Y$_{5}$Pd$_{4}$Au (space group P4/mmm); r2SCAN meta-GGA; mean Bader basin volume (Y): 15.5 Å³; mean Bader basin volume (Pd): 27.5 Å³; mean Bader basin volume (Au): 29.6 Å³
C$_{14}$H$_{6}$K$_{2}$O$_{18}$Tb$_{2}$ (space group P$\bar{1}$), (001) surface, top layer K, then O, from the bulk band edges; HSE06 hybrid DFT (remark: 4f levels left out); surface electron affinity: 3.00 eV
Cs$_{2}$Ni$_{33}$Ge$_{15}$ (space group P$\bar{3}$m1); r2SCAN+rVV10 (remark: the magnetic order is undecided); largest atomic moment: 0.06 μB; magnetisation: 0.02 T; size of the spin polarisation at Fermi level: 28 %; lead of parallel spins over the best other order: 0.0 meV per magnetic atom
Ta$_{3}$B$_{2}$S (space group P6$_{3}$/mmc); r2SCAN meta-GGA; unscreened plasma energy of free electrons: 4.35 eV; least unscreened plasma energy over polarisations: 3.75 eV; lowest plasmon: 22.62 eV; sunlight absorbed by an opaque piece: 45 %; daylight through a 10 nm film: 26 %; width of hyperbolic range: 0.00 eV
Sc2Ag (space group Pnma); r2SCAN meta-GGA; elastic constant (C44): 44.3 GPa; elastic constant (C55): 14.2 GPa; elastic constant (C66): 37.8 GPa
ZrSn$_{2}$Se$_{6}$ (space group C2/m); rVV10 (remark: without LO-TO splitting); highest zone-center phonon frequency: 227 cm⁻¹
Li$_{7}$Au$_{2}$ (space group P$\bar{3}$1m); HSE06 hybrid DFT (remark: doubtful: it includes the strain energy of another functional's geometry); formation energy: -0.25 eV per atom
YHfZn$_{4}$ (space group Pmmm); r2SCAN meta-GGA; states at the Fermi level per eV per atom of its element (Y 4d): 1.15; states at the Fermi level per eV per atom of its element (Hf 5d): 1.62; states at the Fermi level per eV per atom of its element (Zn 3d): 0.020
AuGaTe$_{2}$ (space group P1); r2SCAN+rVV10; energy above hull: 66 meV/atom; cohesive energy: 3.16 eV/atom; density: 7.38 g/cm³; formation energy with spin-orbit coupling: -0.186 eV/atom
Cu4TiTe4 (space group P-43m), temperature: 300; r2SCAN+rVV10; lattice thermal conductivity along c at 300 K by the Boltzmann equation in r2SCAN: 5.24 W/(m K)
La$_{10}$Si$_{8}$O$_{3}$ (space group P6/mmm); r2SCAN+rVV10; density: 5.70 g/cm³; energy above competing phases: 6 meV/atom; cohesive energy: 5.77 eV/atom; states at Fermi level: 0.50 per eV per atom
Y$_{5}$Pd$_{4}$Ag (space group P4/mmm); r2SCAN meta-GGA; interband ε2 (0.5 eV): 24; interband ε2 (0.75 eV): 8.9; interband ε2 (1 eV): 7.0; interband ε2 (1.25 eV): 9.4; interband ε2 (1.5 eV): 11; interband ε2 (2 eV): 7.1